We ran SOGGA on YCuTe2O8 (P-1, #2) and found that its DOS within ~0.4 eV of E_F is 0.236 states/eV per atom.